{"compound": "Cu4SiS5", "space_group": "#82", "method": "r2SCAN", "magnetic moment [μB/atom]": 0.0}
{"compound": "RbCd(CO3)F", "space_group": "#187", "method": "r2SCAN shifted to the HSE06 gap", "ordinary refractive index at 589 nm": 1.69, "refractive index at 589 nm for light polarized along c": 1.56}
{"compound": "Sr4ZnIn", "space_group": "#123", "method": "PBEsol", "wavenumber of the lowest-lying optical phonon at the Brillouin zone centre (negative if imaginary) [cm^-1]": 35.27}
{"compound": "AgZnFeF6", "space_group": "P-31c", "method": "r2SCAN+U", "Weiss constant θ [K]": -7.9}
{"compound": "BaHfSb2O8", "space_group": "#164", "method": "r2SCAN", "calculated density [g cm⁻³]": 5.342, "mean nearest-neighbour distance [angstrom]": 1.965, "lattice parameter along the a axis [angstrom]": 5.797, "c-axis lattice parameter [angstrom]": 7.341, "avg. NN distance at the Sb site (4 neighbors) [angstrom]": 1.871}
{"compound": "C14H10Cl4Fe2N8", "space_group": "#14", "method": "r2SCAN+rVV10", "m_e* [m₀]": 25.00}
{"compound": "Hf5Mn4Cu", "space_group": "#123", "method": "LDA", "orbital magnetic moment μ_L of the most magnetic species [μ_B]": 0.003, "ν_VRH": 0.359, "longitudinal wave velocity of the polycrystalline aggregate [km/s]": 4.324, "polycrystalline shear wave velocity [km/s]": 2.027, "θ_D^el [K]": 275.9}
{"compound": "Hg2GeSiAs4", "space_group": "#82", "system": "uniaxial strain ε = -1% along [001]", "method": "SOGGA", "strain-induced change in total energy [meV/atom]": 0.383, "σ (uniaxial, tension positive) [GPa]": -0.471}
{"compound": "WMn3B4", "space_group": "#11", "method": "r2SCAN", "magnetic moment [μB/atom]": 0.9}
{"compound": "YTi2", "space_group": "#63", "method": "r2SCAN", "mean Y Bader volume [Å3]": 19.6, "mean Ti Bader volume [Å3]": 24.0}
{"compound": "V4Cr3Al", "space_group": "#123", "method": "r2SCAN", "real permittivity ε′ at 633 nm": 16, "imaginary part of the dielectric function at 633 nm": 27}
{"compound": "Ag2ZnSn", "space_group": "I-4m2", "method": "HSE06", "calculated energy gap [eV]": 0.0}
{"compound": "LiCaVF6", "space_group": "#149", "method": "r2SCAN+U", "mean atomic volume [Å3/atom]": 12}
{"compound": "In2AlSb3", "space_group": "#119", "system": "interstitial indium, at the chemical potential limit most favorable to the defect", "method": "r2SCAN+rVV10 with HSE06 band edges", "remark": "further charges may be stable", "defect formation energy ΔH_D,q (q = +2, E_F = E_V) [eV]": 1.63, "defect formation energy ΔH_D,q (q = +1, E_F = E_V) [eV]": 1.42, "defect formation energy ΔH_D,q (q = 0, E_F = E_V) [eV]": 2.36, "defect formation energy ΔH_D,q (q = -1, E_F = E_V) [eV]": 4.02}
{"compound": "Cs2TcOF5", "space_group": "#107", "method": "r2SCAN", "mean Bader charge on cesium atoms [e]": 0.94, "mean Bader charge on technetium atoms [e]": 2.51, "mean Bader charge on oxygen atoms [e]": -0.85, "mean Bader charge on fluorine atoms [e]": -0.71}
{"compound": "MgCu2SiSSe3", "space_group": "#8", "method": "r2SCAN", "calculated minimum vertical band gap [eV]": 1.472}
{"compound": "Y3Ir2PdIn2Sn", "space_group": "Amm2", "method": "r2SCAN", "reflectance at a wavelength of 450 nm [%]": 49, "reflectance at a wavelength of 550 nm [%]": 49, "reflectance at a wavelength of 633 nm [%]": 49, "reflectance at a wavelength of 650 nm [%]": 50}
{"compound": "Nb3SI6Br", "space_group": "#156", "method": "r2SCAN+rVV10 shifted to the HSE06 gap", "calculated absorption onset relative to the band gap [eV]": 0.10, "energy at which direct absorption first reaches 10 per micrometre [eV]": 1.61, "direct contribution to the absorption coefficient at 589 nm [per μm]": 6.9, "ideal solar cell efficiency η (thickness L = 0.5 μm, direct absorption) [%]": 30.9}
{"compound": "Pd2Pt6In", "space_group": "P42/mnm", "method": "r2SCAN", "ρλ along the worst axis [×10⁻¹⁶ Ω m²]": 10.8}
{"compound": "SrMg3Rh2", "space_group": "#191", "method": "r2SCAN", "imaginary dielectric function ε_2 (interband only) at 0.5 eV": 23, "imaginary dielectric function ε_2 (interband only) at 0.75 eV": 36, "imaginary dielectric function ε_2 (interband only) at 1 eV": 37, "imaginary dielectric function ε_2 (interband only) at 1.25 eV": 18, "imaginary dielectric function ε_2 (interband only) at 1.5 eV": 18, "imaginary dielectric function ε_2 (interband only) at 2 eV": 14}
{"compound": "PbFeO(BO3)", "space_group": "#62", "method": "r2SCAN+U+rVV10", "largest local moment [μ_B]": 3.95, "volume magnetization μ_0M [T]": 0.00, "min(E_non-FM) − E_FM [meV per magnetic atom]": -39}
{"compound": "In2Te3", "space_group": "R-3c", "system": "(10-11) surface, 6.1 Å film", "method": "rMS-RPBEl", "CBM depth below vacuum [eV]": 4.4}
{"compound": "Al4Cr2O9", "space_group": "P-3c1", "system": "at 300 K", "method": "r2SCAN+U", "phonon frequency at 50% of cumulative κ_lat (grain size 100 nm) [cm^-1]": 163, "phonon frequency at 90% of cumulative κ_lat (grain size 100 nm) [cm^-1]": 352}
{"compound": "Fr2CrVS4", "space_group": "#70", "method": "r2SCAN+rVV10", "V_zz(Fr) [×10²¹ V/m²]": 11.2, "Fr-site field-gradient asymmetry parameter": 0.74, "V_zz(Cr) [×10²¹ V/m²]": 3.54, "Cr-site field-gradient asymmetry parameter": 0.40, "unsigned quadrupole coupling constant (QCC) of Cr [MHz]": 12.8, "highest-frequency Cr NQR line [MHz]": 6.59}